DFT results

Sc4B [Cmcm] by r²SCAN => formation energy per atom -0.2 eV/atom
VTi3N4 [Pm-3m] by r²SCAN-L => formation energy per atom -1.7 eV/atom
Al4IrPdLa2 [Amm2] by BEEF-vdW => formation energy per atom -0.7 eV/atom
ZrMgO3 [R3c] by r²SCAN => formation energy per atom -3.4 eV/atom
Ga3NiRu2Zr3 [P-62m] by GGA-PBEsol => formation energy per atom -0.6 eV/atom
PuCsGeSe4 [P-1] by r²SCAN+rVV10 => formation energy per atom -1.3 eV/atom
CsAg2AsO4 [I-42m] by r²SCAN => formation energy per atom -1.1 eV/atom
GaBAs2 [Aem2] by r²SCAN+rVV10 => formation energy per atom 0.3 eV/atom
Hg3K2Ge2Se8 [Aea2] by r²SCAN+rVV10 => formation energy per atom -0.6 eV/atom
Sc2InAlN4 [R-3m] by GGA-PBEsol => formation energy per atom -1.3 eV/atom
Zn4MgTe5 [I-4] by MACE-MPA-0 (machine-learned potential) => formation energy per atom -0.6 eV/atom
OsNbSb [F-43m] by HSE06 => formation energy per atom -0.5 eV/atom
SnVS3Se [P3m1] by SCAN+rVV10 => formation energy per atom -0.7 eV/atom
Ti2PbO6 [Pbcn] by HSEsol => formation energy per atom -2.5 eV/atom
V12Ge3Si [Pmmm] by r²SCAN => formation energy per atom -0.4 eV/atom
Al8Cu4Ag4Te15S [P1] by HSEsol => formation energy per atom -0.5 eV/atom